[r2SCAN] Ir3Rh3Co10 [C2]: unit cell volume (32 atoms) = 397.6 Å³
[r2SCAN] ZnHfTeO6 [P-31c]: cell volume V (Z = 2) = 213.1 Å³
[MACE-MPA-0 (machine-learned potential)] Ni₅Cu [P4/mmm]: unit cell volume (6 atoms) = 66.60 Å³, volume per atom = 11.10 Å³
[r2SCAN] Mo₆RuAlC₄ [P-6m2]: volume of the conventional unit cell (Z = 1) = 146.3 Å³
[HSE06] thallium thiogallate [I4/mcm]: volume of the conventional unit cell = 390.1 Å³, number of formula units Z = 4
[PBE+D3] AuSe [C2/m]: volume of the conventional unit cell (Z = 4) = 178.9 Å³
[PBE] LiHNb2O6 [R3]: unit cell volume (hexagonal axes, 30 atoms) = 298.7 Å³
[PBE] In₆AsP₂Sb₃ [P31m]: volume of the conventional unit cell = 382.0 Å³, number of formula units Z = 1
[PBEsol] lead aluminate [Ama2]: unit cell volume = 397.2 Å³, number of formula units Z = 4
[PET-MAD-S 1.6 (machine-learned potential)] CaAgCuSi₂ [I-4m2]: cell volume = 176.2 Å³, number of atoms in the cell = 10
[SevenNet-0 (machine-learned potential)] MgZn₂O₃ [I4/mmm]: volume of the unit cell = 120.2 Å³, number of formula units Z = 2, volume per atom = 10.01 Å³
[PBEsol] Na₂BiIO₆ [Fm-3m]: unit cell volume = 570.2 Å³, number of formula units Z = 4
[PBE0] CsGeO₆I [P312]: volume of the unit cell = 150.7 Å³, number of formula units Z = 1
[PET-OMAD-S (machine-learned potential)] NbSi [Fm-3m]: unit cell volume (8 atoms) = 132.6 Å³
[r2SCAN] SrGa₂Te₄ [Cccm]: cell volume V = 945.8 Å³, number of atoms in the cell = 28
[MACE-MPA-0 (machine-learned potential)] Cr₂Ir₃Zn [P4/mmm]: cell volume (6 atoms) = 81.30 Å³